Calculated properties

NiAu₈ intermetallic [No. 139]; SOGGA; density of states within about 0.2 eV of the Fermi level: 0.381 states/eV per atom
BaSr₂In₃ intermetallic [No. 123]; r2SCAN; permittivity at 633 nm (ε1): -6.5; permittivity at 633 nm (ε2): 13